Simulation summary

[DFT (PBEsol)] AlInPAs [P-4m2, No. 115]: unit cell volume = 191.9 Å³, number of formula units Z = 2, volume per atom = 23.99 Å³